| Crystal | Symmetry | Functional | Result |
|---|---|---|---|
| AuS2Br | C2221 | PET-OMat-S+D3(BJ) (machine-learned potential) | volume of the conventional unit cell 414.7 Å³; number of formula units Z 4 |
| CaSrTi2O6 | Pmm2 | DFT (PBE) | cell volume 122.7 Å³; number of formula units Z 1; volume per atom 12.27 Å³ |
| LaPdGaSi | R3m | optB88-vdW | volume of the unit cell (hexagonal axes) 251.0 Å³; number of atoms in the cell 12 |
| In2AlNSb2 | I-4m2 | DFT-LDA | volume of the conventional unit cell 300.5 Å³; number of formula units Z 2 |
| Ca6Cu2PdAu3 | Cmmm | HSEsol | unit-cell volume (24 atoms) 544.2 Å³; volume per atom 22.67 Å³ |
| half-Heusler TiRhSb | - | r2SCAN meta-GGA | unit cell volume (Z = 4) 227.5 Å³ |
| RbBH8O7 | P-1 | MACE-MPA-0+D3(BJ) (machine-learned potential) | cell volume 348.0 Å³; number of atoms in the cell 34 |
| Y8PTe3Se3 | R-3m | r2SCAN+rVV10 | cell volume V (hexagonal axes) 1227 Å³; number of atoms in the cell 45 |
| CoMn | R-3m | PET-OMat-S (machine-learned potential) | cell volume (hexagonal axes) 62.28 Å³; number of atoms in the cell 6; volume per atom 10.38 Å³ |
| Y4CaCdSe8 | F-43m | DFT-LDA | cell volume V 1574 Å³; number of atoms in the cell 56 |
| sudburyite (PdSb) | P63/mmc | PBE+rVV10L | volume of the unit cell (4 atoms) 83.22 Å³; volume per atom 20.80 Å³ |
| LiAlTe2O8 | C2/m | SevenNet-0+D3(BJ) (machine-learned potential) | unit cell volume 290.9 Å³; number of formula units Z 2; volume per atom 12.12 Å³ |